{"formula": "monoclinic K2BeSi4O10", "sg": "P2_1/c", "xc": "r2SCAN shifted to the HSE06 gap", "photon energy hν at the 1 per micron onset of direct absorption [eV]": 7.03, "calculated onset energy in excess of the band gap E_g [eV]": 0.45, "photon energy hν at the 10 per micron onset of direct absorption [eV]": 8.62, "direct contribution to the absorption coefficient at 589 nm [per μm]": 0.00, "theoretical maximum power conversion efficiency of a 0.5 μm thick solar cell from direct absorption [%]": 0.0}
{"formula": "hexagonal CaZn5 intermetallic", "sg": "P6/mmm", "xc": "r²SCAN", "plasma energy ħω_p [eV]": 6.19, "rms Fermi velocity ⟨v_F²⟩^(1/2) [×10⁵ m/s]": 9.06, "resistivity–mean free path product (ρλ) [×10⁻¹⁶ Ω m²]": 12.3, "smallest intraband plasma frequency [eV]": 5.88, "largest intraband plasma frequency [eV]": 6.77, "figure of merit ρλ along the optimal transport axis [×10⁻¹⁶ Ω m²]": 11.2}
{"formula": "monoclinic Cs2CeThSe4 (cesium cerium thorium selenide)", "sg": "P2/m", "xc": "r2SCAN+rVV10", "D(E_F) [per eV per atom]": 0.72}
{"formula": "Cmc21 MoP2(010) on I-42d MgGeP2(110)", "xc": "r2SCAN+rVV10", "shortest film–substrate distance [Å]": 2.13, "interface dipole Δ [eV]": 0.28}
{"formula": "ZrAl2B6", "sg": "P6/mmm", "xc": "r²SCAN", "volume [Å³/atom]": 9.2}
{"formula": "tetragonal Ta4W3 intermetallic", "sg": "I4/mmm", "xc": "MS-PBEl", "volume [Å³/atom]": 16.7}
{"formula": "orthorhombic Ba4Fe3S6F4", "sg": "Pnma", "xc": "r²SCAN", "ΔE_f [eV atom⁻¹]": -2.33}
{"formula": "hexagonal Y3Zr4 intermetallic", "sg": "P6_3/m", "xc": "r²SCAN", "ΔE_f [eV atom⁻¹]": 0.10}
{"formula": "tetragonal Mg2Pd8As (magnesium palladium arsenide)", "sg": "P4/mmm", "xc": "r²SCAN", "mean ε2 over 800–2500 nm (interband only, no Drude term)": 33}
{"formula": "monoclinic AuAsO2", "sg": "P2_1/m", "case": "+1.6% biaxial (001) strain at constant perpendicular cell length", "xc": "r²SCAN", "polarization-averaged long-wavelength refractive index": 2.436}
{"formula": "monoclinic SrIrGa intermetallic", "sg": "C2/m", "xc": "r²SCAN", "Fermi-level DOS projected onto Sr 4d orbitals (per eV per Sr atom)": 0.43, "Fermi-level DOS projected onto Ir 5d orbitals (per eV per Ir atom)": 0.85, "Fermi-level DOS projected onto Ga 4s orbitals (per eV per Ga atom)": 0.070, "Fermi-level DOS projected onto Ga 4p orbitals (per eV per Ga atom)": 0.48}
{"formula": "monoclinic CaTiF5 (calcium titanium fluoride)", "sg": "C2/c", "case": "(001) face, terminated by half a layer of CaF over F", "xc": "r2SCAN+U", "energy of occupied surface states above the valence band maximum [eV]": 0.61, "direction-averaged surface stress (tensile positive) [N/m]": -0.5}
{"formula": "triclinic C15H21N2P", "sg": "P-1", "xc": "r2SCAN+rVV10", "minimum H–N interatomic distance [Å]": 1.02, "minimum C–H interatomic distance [Å]": 1.08, "minimum C–N interatomic distance [Å]": 1.36, "minimum P–N interatomic distance [Å]": 1.59}
{"formula": "orthorhombic GdTc4Ge2 (gadolinium technetium germanide)", "sg": "Cmmm", "xc": "r²SCAN", "Fermi-level DOS projected onto Gd 5d orbitals (per eV per Gd atom)": 0.38, "Fermi-level DOS projected onto Gd 4f orbitals (per eV per Gd atom)": 0.042, "Fermi-level DOS projected onto Tc 4d orbitals (per eV per Tc atom)": 0.79, "Fermi-level DOS projected onto Ge 4s orbitals (per eV per Ge atom)": 0.023, "Fermi-level DOS projected onto Ge 4p orbitals (per eV per Ge atom)": 0.29}
{"formula": "orthorhombic TmCoSn intermetallic", "sg": "Pnma", "case": "(100) face, terminated by Tm over Co", "xc": "r²SCAN", "remark": "4f moments left out", "site-projected magnetic moment of the outermost Co atoms [μ_B]": 1.52}
{"formula": "monoclinic Ge3Si6C", "sg": "Cm", "xc": "WC", "remark": "doubtful: it includes the strain energy of another functional's geometry", "ΔE_f [eV atom⁻¹]": 0.20}
{"formula": "LaMnSbO6", "sg": "Pna21", "xc": "r²SCAN", "net magnetic moment μ [Bohr magnetons per atom]": 0.00}
{"formula": "scheelite-type potassium pertechnetate", "case": "W on the Tc site", "xc": "r2SCAN with HSE06 band edges", "remark": "further charges may be stable", "zero-phonon line energy E_ZPL for capture of an electron by the defect with charge 0 [eV]": 2.08, "relaxation energy for electron capture in charge state 0 [eV]": 0.79, "average phonon energy for electron capture in charge state 0 [meV]": 57, "lower bound on the HR factor for electron capture at charge 0": 13.9, "classical barrier height E_b for radiationless electron capture at defect charge 0 [eV]": 0.53, "luminescence peak if a centre of charge 0 captures an electron radiatively [eV]": 1.29}
{"formula": "W2SeS3", "sg": "Pm", "xc": "r2SCAN+rVV10", "vibrational free energy at 50 K [meV per atom]": 48, "vibrational free energy at 100 K [meV per atom]": 46, "vibrational free energy at 200 K [meV per atom]": 34, "vibrational free energy at 298 K [meV per atom]": 13, "vibrational free energy at 600 K [meV per atom]": -90, "vibrational free energy at 1000 K [meV per atom]": -286}
{"formula": "monoclinic In2NbCl6 (indium niobium chloride)", "sg": "P2_1/c", "xc": "r2SCAN+rVV10", "E_hull [meV per atom]": 47, "atomization energy per atom [eV atom⁻¹]": 3.58, "density [g/cm3]": 3.72}
{"formula": "tetragonal Mg3Ge2 (magnesium germanide)", "sg": "P4_32_12", "xc": "r²SCAN", "real permittivity ε′ at 633 nm": -3.0, "imaginary part of the dielectric function at 633 nm": 33}
{"formula": "O1-nickel dioxide", "case": "electron self-trapping", "xc": "r2SCAN+rVV10", "remark": "no self-trapped carrier was found", "E_ST [eV]": 0.00}
{"formula": "orthorhombic BaCu3 intermetallic", "sg": "Pmmn", "xc": "r²SCAN", "remark": "metallic, and in good metals electrons carry most of the heat", "bulk/shear modulus ratio": 3.27, "longitudinal sound velocity v_L [km s⁻¹]": 3.33, "speed of sound (transverse waves) [km s⁻¹]": 1.55, "average sound velocity [km s⁻¹]": 1.75, "Debye temperature (Θ_D) [K]": 188, "κ_L,min [W/mK]": 0.47}
{"formula": "MgZnTeSe", "sg": "R3m", "case": "Se vacancy, in the growth that favours it most", "xc": "r2SCAN+rVV10 with HSE06 band edges", "energy of formation for net charge +2 with the electron chemical potential at the VBM [eV]": 0.71, "energy of formation for net charge +1 with the electron chemical potential at the VBM [eV]": 1.68, "energy of formation for net charge 0 with the electron chemical potential at the VBM [eV]": 2.13, "energy of formation for net charge -1 with the electron chemical potential at the VBM [eV]": 4.34, "energy of formation for net charge -2 with the electron chemical potential at the VBM [eV]": 7.01}
{"formula": "monoclinic HfZrO (hafnium zirconium oxide)", "sg": "P2_1/c", "xc": "r²SCAN", "plasma energy ħω_p [eV]": 2.62, "rms Fermi velocity ⟨v_F²⟩^(1/2) [×10⁵ m/s]": 3.85, "resistivity–mean free path product (ρλ) [×10⁻¹⁶ Ω m²]": 28.9, "smallest intraband plasma frequency [eV]": 2.14, "largest intraband plasma frequency [eV]": 3.27, "figure of merit ρλ along the optimal transport axis [×10⁻¹⁶ Ω m²]": 20.9}
{"formula": "AgMgIn4Se8", "sg": "R3m", "xc": "r2SCAN+rVV10", "compression modulus [GPa]": 62}
{"formula": "trigonal GeSiTe3 (10-10)", "sg": "P-31m", "case": "terminated by 2 Te over Ge", "xc": "r2SCAN+rVV10", "surface energy per unit area [J m-2]": 0.35}
{"formula": "monoclinic SnSe3 (tin selenide)", "sg": "P2_1/m", "case": "p-type transport", "xc": "r2SCAN + spin-orbit coupling", "remark": "The undoped crystal's own electrons and holes change the coefficient by 10 μV/K or more up to 10²⁰ per cm³ at 300 K, up to 10²⁰ at 600 K and up to 10²¹ at 900 K, and the second set's often at heavier doping and lower temperature too. Those values hang on the overlap, and on giving electrons and holes the same relaxation time. r2SCAN can close a real gap. HSE06 gives these bands no gap", "Seebeck coefficient α for a doping density of 1e+18/cm³ at 300 K [μV K⁻¹]": 13, "Seebeck coefficient α for a doping density of 1e+19/cm³ at 300 K [μV K⁻¹]": 13, "Seebeck coefficient α for a doping density of 1e+20/cm³ at 300 K [μV K⁻¹]": 16, "Seebeck coefficient α for a doping density of 1e+21/cm³ at 300 K [μV K⁻¹]": 17}
{"formula": "tetragonal Ta5Nb4Rh intermetallic", "sg": "P4/mmm", "xc": "r²SCAN", "plasma energy ħω_p [eV]": 5.86, "rms Fermi velocity ⟨v_F²⟩^(1/2) [×10⁵ m/s]": 4.58, "resistivity–mean free path product (ρλ) [×10⁻¹⁶ Ω m²]": 7.17, "smallest intraband plasma frequency [eV]": 3.89, "largest intraband plasma frequency [eV]": 6.63, "figure of merit ρλ along the optimal transport axis [×10⁻¹⁶ Ω m²]": 5.65}
{"formula": "Ga2Y3N5", "sg": "R3m", "xc": "r2SCAN+D3(BJ)-ATM", "mean electronic dielectric constant ε_∞": 6.701, "polarization-averaged long-wavelength refractive index": 2.589}
{"formula": "rhombohedral AlSi2C2N", "sg": "R3m", "xc": "r²SCAN", "density [g/cm3]": 3.24, "formation energy ΔE_cp relative to the most competing phases [meV per atom]": 36, "atomization energy per atom [eV atom⁻¹]": 6.20}
{"formula": "trigonal Al2ZrTi2Si2O13", "sg": "P312", "xc": "r²SCAN", "net magnetic moment μ [Bohr magnetons per atom]": 0.00}